DFT results

At the r2SCAN with HSE06 band edges level, a N(Sn) center in orthorhombic dicalcium stannide (growth conditions giving the lowest defect formation energy) shows a formation energy at the VBM for charge state +1 of 1.55 eV, a formation energy at the VBM for charge state 0 of 1.69 eV and a formation energy at the VBM for charge state -1 of 2.34 eV.
At the r2SCAN with HSE06 band edges level, Dy vacancy in DyPdBi (F-43m) (in the growth that favours it most) shows a formation energy at the VBM for charge state 0 of 1.12 eV, a formation energy at the VBM for charge state -1 of 1.13 eV, a formation energy at the VBM for charge state -2 of 1.17 eV and a formation energy at the VBM for charge state -3 of 1.24 eV.
According to r2SCAN with HSE06 band edges, a V(Si) center in wurtzite-stannite Ag2ZnSiS4 (growth conditions giving the lowest defect formation energy) has a formation energy at the VBM for charge state +2 of 1.06 eV, a formation energy at the VBM for charge state +1 of 1.53 eV, a formation energy at the VBM for charge state -1 of 3.74 eV, a formation energy at the VBM for charge state -2 of 5.18 eV, a formation energy at the VBM for charge state -3 of 7.58 eV and a formation energy at the VBM for charge state -4 of 9.97 eV.
At the r2SCAN with HSE06 band edges level, an O(i) center in aluminium orthovanadate (AlVO4) (C2/m) (growth conditions giving the lowest defect formation energy) shows a formation energy at the VBM for charge state +2 of 0.34 eV, a formation energy at the VBM for charge state +1 of 1.38 eV, a formation energy at the VBM for charge state 0 of 3.06 eV, a formation energy at the VBM for charge state -1 of 6.15 eV and a formation energy at the VBM for charge state -2 of 7.58 eV.
At the r2SCAN with HSE06 band edges level, an As(Si) center in coesite (silicon(IV) oxide) (8f site at (0.22, 0.41, 0.46), most favorable growth conditions for the defect) shows a formation energy at the VBM for charge state +1 of -2.10 eV, a formation energy at the VBM for charge state 0 of 2.16 eV and a formation energy at the VBM for charge state -1 of 6.43 eV.
At the r2SCAN with HSE06 band edges level, a F(S) center in Ag2CdZn3Ga2S8 (P1) (under growth conditions most conducive to the defect, on the 1a site at (0.85, 0.82, 0.74)) shows a formation energy at the VBM for charge state +1 of -0.07 eV, a formation energy at the VBM for charge state 0 of 2.30 eV and a formation energy at the VBM for charge state -1 of 4.03 eV.
At the r2SCAN with HSE06 band edges level, interstitial H in ZnMo2O7 (P21) (in the growth that favours it most) shows a formation energy at the VBM for charge state +1 of -2.20 eV, a formation energy at the VBM for charge state 0 of 1.29 eV and a formation energy at the VBM for charge state -1 of 5.86 eV.
According to r2SCAN+rVV10 with HSE06 band edges, Zr on Mo's site in 2H-MoS2 (P63/mmc) (in the growth that favours it most) has a formation energy at the VBM for charge state +1 of 2.51 eV, a formation energy at the VBM for charge state 0 of 1.65 eV, a formation energy at the VBM for charge state -1 of 2.00 eV and a formation energy at the VBM for charge state -2 of 2.77 eV.
At the r2SCAN with HSE06 band edges level, Li on Mg's site in MgZn2O3 (Imm2) (in the growth that favours it most) (remark: further charges may be stable) shows a formation energy at the VBM for charge state 0 of 1.43 eV and a formation energy at the VBM for charge state -1 of 2.32 eV.
At the r2SCAN with HSE06 band edges level, interstitial N in Ca4SiN4 (P21/c) (in the growth that favours it most) (remark: further charges may be stable) shows a formation energy at the VBM for charge state +1 of 0.59 eV, a formation energy at the VBM for charge state 0 of 1.66 eV, a formation energy at the VBM for charge state -1 of 3.15 eV and a formation energy at the VBM for charge state -2 of 5.93 eV.
At the r2SCAN+rVV10 with HSE06 band edges level, a Te(Cd) center in MgCdTe2 (R3m) (growth conditions giving the lowest defect formation energy) (remark: further charges may be stable) shows a formation energy at the VBM for charge state +2 of 0.84 eV, a formation energy at the VBM for charge state +1 of 1.09 eV, a formation energy at the VBM for charge state 0 of 1.73 eV, a formation energy at the VBM for charge state -1 of 3.30 eV and a formation energy at the VBM for charge state -2 of 4.79 eV.
According to r2SCAN with HSE06 band edges, V on Ti's site in TiGeO4 (Cmmm) (in the growth that favours it most) has a formation energy at the VBM for charge state +1 of -1.73 eV, a formation energy at the VBM for charge state 0 of -0.03 eV and a formation energy at the VBM for charge state -1 of 2.37 eV.
At the r2SCAN with HSE06 band edges level, interstitial Y in KY3F10 (Fm-3m) (in the growth that favours it most) shows a formation energy at the VBM for charge state +3 of -16.97 eV, a formation energy at the VBM for charge state +2 of -10.49 eV, a formation energy at the VBM for charge state +1 of -3.54 eV, a formation energy at the VBM for charge state 0 of 4.66 eV and a formation energy at the VBM for charge state -1 of 13.47 eV.
At the r2SCAN with HSE06 band edges level, a Cr(Mg) center in chalcopyrite magnesium germanium diarsenide (growth conditions giving the lowest defect formation energy) shows a formation energy at the VBM for charge state +2 of 0.91 eV, a formation energy at the VBM for charge state +1 of 0.71 eV, a formation energy at the VBM for charge state 0 of 0.93 eV, a formation energy at the VBM for charge state -1 of 2.09 eV and a formation energy at the VBM for charge state -2 of 4.38 eV.
At the r2SCAN with HSE06 band edges level, interstitial W in wurtzite GaN (P63mc) (in the growth that favours it most) (remark: further charges may be stable) shows a formation energy at the VBM for charge state +3 of 4.09 eV, a formation energy at the VBM for charge state +2 of 5.58 eV and a formation energy at the VBM for charge state +1 of 8.10 eV.
At the r2SCAN with HSE06 band edges level, Lu on Sr's site in SrLu2O4 (Pnma) (in the growth that favours it most) (remark: further charges may be stable) shows a formation energy at the VBM for charge state +1 of -3.06 eV and a formation energy at the VBM for charge state -1 of 7.25 eV.
At the r2SCAN with HSE06 band edges level, Zn vacancy in ZnO (F-43m) (in the growth that favours it most) shows a formation energy at the VBM for charge state +2 of 4.47 eV, a formation energy at the VBM for charge state -1 of 5.34 eV and a formation energy at the VBM for charge state -2 of 6.78 eV.
At the r2SCAN with HSE06 band edges level, a N(i) center in Sr2O(CN2) (R-3m) (growth conditions giving the lowest defect formation energy) shows a formation energy at the VBM for charge state +1 of 2.64 eV, a formation energy at the VBM for charge state 0 of 4.16 eV, a formation energy at the VBM for charge state -1 of 6.33 eV and a formation energy at the VBM for charge state -2 of 11.29 eV.
At the r2SCAN with HSE06 band edges level, N on Al's site in InAl7N8 (Cm) (site 4b at 0.34 0.25 0.18, in equilibrium with the phases into which the crystal would decompose) (remark: further charges may be stable) shows a formation energy at the VBM for charge state +2 of 3.88 eV, a formation energy at the VBM for charge state +1 of 4.91 eV, a formation energy at the VBM for charge state 0 of 6.55 eV, a formation energy at the VBM for charge state -1 of 9.16 eV and a formation energy at the VBM for charge state -2 of 13.16 eV.
At the r2SCAN with HSE06 band edges level, an Al(Sn) center in RbSn2(PO4)3 (R-3) (Wyckoff 6c, x = 0, y = 0, z = 0.15, in the chemical potential limit that most favors the defect) (remark: further charges may be stable) shows a formation energy at the VBM for charge state -1 of 3.44 eV.
According to r2SCAN with HSE06 band edges, a V(O) center in LaSb3O9 (Cmcm) (16h position, fractional coordinates 0.2, 0.11, 0.1, optimal growth conditions for forming this defect) (remark: further charges may be stable) has a formation energy at the VBM for charge state +2 of -2.26 eV, a formation energy at the VBM for charge state +1 of 0.06 eV and a formation energy at the VBM for charge state 0 of 2.31 eV.
At the r2SCAN with HSE06 band edges level, a Mo(Ta) center in Ta2Ni3S8 (Pbam) (growth conditions giving the lowest defect formation energy) (remark: further charges may be stable) shows a formation energy at the VBM for charge state +1 of -0.23 eV, a formation energy at the VBM for charge state 0 of 0.65 eV and a formation energy at the VBM for charge state -1 of 1.89 eV.
At the r2SCAN with HSE06 band edges level, Mg on Al's site in ZnAl2GeN4 (I-42m) (in equilibrium with the phases into which the crystal would decompose) (remark: further charges may be stable) shows a formation energy at the VBM for charge state 0 of 2.53 eV and a formation energy at the VBM for charge state -1 of 3.33 eV.
At the r2SCAN with HSE06 band edges level, O on As's site in InAl3As4 (P-43m) (in the growth that favours it most) shows a formation energy at the VBM for charge state +1 of 1.95 eV, a formation energy at the VBM for charge state 0 of 3.15 eV and a formation energy at the VBM for charge state -1 of 4.02 eV.